Crystal; Symmetry; Functional; Result
In₂Zn₂Ag₅; P-1; r²SCAN; "absolute value of eQV_zz/h at the indium nucleus 53.5 MHz; highest zero-field quadrupole resonance frequency of the In nuclei 8.47 MHz"
C₁₀H₉BrN₄S; P-1; r²SCAN+rVV10; "absolute value of eQV_zz/h at the bromine nucleus 557 MHz; highest zero-field quadrupole resonance frequency of the Br nuclei 279 MHz"